Compound, Space group, Theory, Result
Hf3CN2, "P-3m1, no. 164", r²SCAN, imaginary part of the interband dielectric function at 0.5 eV 14; imaginary part of the interband dielectric function at 0.75 eV 4.4; imaginary part of the interband dielectric function at 1 eV 2.2; imaginary part of the interband dielectric function at 1.25 eV 1.3; imaginary part of the interband dielectric function at 1.5 eV 0.94; imaginary part of the interband dielectric function at 2 eV 1.0
Li2GdYF8, "I-4, no. 82", r²SCAN, magnetization 0.56 T